Computed values

Task: estimate the r²SCAN result for Nb2Ru3Sn2 [R3m].
Answer: highest polar longitudinal optical phonon frequency 283 cm-1

Task: estimate the r²SCAN result for Sc2ZrGaN [P4/mmm].
Answer: R at λ = 450 nm 53 %, R at λ = 550 nm 55 %, R at λ = 633 nm 55 % and R at λ = 650 nm 53 %

Task: estimate the TASK result for Mn2Ir4InAl [P4/mmm].
Answer: total magnetic moment per atom 1.1 μB per atom

Q: What does PET-MAD-S 1.6 (machine-learned potential) give for tetragonal Ni₄Se₃O [I-42m, #121]?
A: The volume is 15 A^3/atom.